Computed values

Task: estimate the r2SCAN shifted to the HSE06 gap result for Sr2GaNbO6 (space group C2/m).
Answer: refractive index n (λ → ∞) 2.05, electronic contribution to the dielectric constant 4.20, 589 nm refractive index 2.10, birefringence in the long-wavelength limit 0.008, birefringence at 589 nm 0.008 and νd 32

Task: estimate the r2SCAN+rVV10 shifted to the HSE06 gap result for Hg₃AsSe₄Br (space group P6₃mc, #186).
Answer: refractive index n (λ → ∞) 2.84, electronic contribution to the dielectric constant 8.09, 589 nm refractive index 3.35, birefringence in the long-wavelength limit 0.351, birefringence at 589 nm 0.629 and absorption threshold for vertical transitions at α = 1 μm⁻¹ 2.19 eV

Task: estimate the r2SCAN+rVV10 shifted to the HSE06 gap result for CuZrF₆·4H₂O (space group P2₁/c, #14).
Answer: refractive index n (λ → ∞) 1.45, electronic contribution to the dielectric constant 2.10, 589 nm refractive index 1.45, birefringence in the long-wavelength limit 0.037, birefringence at 589 nm 0.038 and νd 95

Task: estimate the r2SCAN+rVV10 shifted to the HSE06 gap result for C₂₂H₂₄S₂ (space group P1̄, #2).
Answer: refractive index n (λ → ∞) 1.88, electronic contribution to the dielectric constant 3.54, 589 nm refractive index 1.98, birefringence in the long-wavelength limit 0.521, birefringence at 589 nm 0.668 and νd 10